Computed values

## CaSnSe3 in No. 148, at T = 300 K
r²SCAN+rVV10 results
frequency at which the normalised accumulated lattice thermal conductivity for 100 nm crystallites reaches 50%: 44 cm^-1
frequency at which the normalised accumulated lattice thermal conductivity for 100 nm crystallites reaches 90%: 145 cm^-1

## beta-Cu7PSe6
DFT (r2SCAN) results
calculated direct gap E_g^dir: 0.34 eV

## Nb5Sn in No. 65
PET-OMAD-S (machine-learned potential) results
lowest zone-center optical phonon frequency (negative if imaginary): 86.96 cm^-1

## CsTi3Bi5 in P6/mmm
MS2 results
single-crystal elastic constant C33: 17.4 GPa
single-crystal elastic constant C44: 10.2 GPa
single-crystal elastic constant C66: 27.8 GPa